Rb$_3$Li$_2$ScF$_9$ (rubidium lithium scandium fluoride) (P$\bar{3}$m1); r2SCAN; net magnetization 0.07 μB/atom